DFT results

compound	symmetry	theory	result
AgMoO2F4	C2/m, No. 12	r2SCAN+U	unit cell volume (Z = 4) 485.4 Å³
LiCu2Al	Fm-3m, No. 225	DFT (r2SCAN)	conventional cell volume (16 atoms) 198.4 Å³
AgCu4NiSn2	R3m, No. 160	PET-OMat-S (machine-learned potential)	cell volume V (hexagonal axes, 24 atoms) 361.3 Å³; volume per atom 15.05 Å³
SrMgCu2	P4/mmm, No. 123	DFT (r2SCAN)	unit-cell volume 83.04 Å³; number of atoms in the cell 4; volume per atom 20.76 Å³
HfWSi	P-62m, No. 189	DFT (r2SCAN)	cell volume V 147.4 Å³; number of formula units Z 3; volume per atom 16.38 Å³
HfTiNb2Ge2	Fmm2, No. 42	MACE-MPA-0 (machine-learned potential)	cell volume V 427.6 Å³; number of formula units Z 4
V2CN	P3m1, No. 156	hybrid DFT (HSE06)	unit cell volume (12 atoms) 102.8 Å³; volume per atom 8.566 Å³
ZrCuGe	Pnma, No. 62	DFT (r2SCAN)	unit-cell volume (Z = 4) 193.3 Å³
SrMgZn2	R3m, No. 160	DFT-PBEsol	unit-cell volume (hexagonal axes, Z = 3) 295.9 Å³; volume per atom 24.66 Å³
Hf2TiVO8	C2/m, No. 12	PET-OMat-S (machine-learned potential)	volume of the unit cell 279.1 Å³; number of formula units Z 2; volume per atom 11.63 Å³
CsRbMnHgF6	F-43m, No. 216	PET-OMat-S (machine-learned potential)	volume of the unit cell (40 atoms) 726.7 Å³
RhCu2In	P4/mmm, No. 123	DFT (LDA)	unit cell volume 54.38 Å³; number of atoms in the cell 4; volume per atom 13.60 Å³
Fe3NiB4	Pmn21, No. 31	DFT-PBEsol	unit cell volume (16 atoms) 123.4 Å³
CoB	Pnma, No. 62	r2SCAN+rVV10	unit cell volume (Z = 4) 60.12 Å³
ScTlSnBr6	P312, No. 149	DFT-PBEsol	unit cell volume (Z = 1) 313.6 Å³; volume per atom 34.85 Å³
Ba3WN4	Pbca	DFT (r2SCAN)	unit-cell volume (64 atoms) 1388 Å³